Calculated properties

We ran r2SCAN+rVV10 on Cu2GeTe4 [I-42m] and found that its formation energy from the elements is -0.04 eV/atom.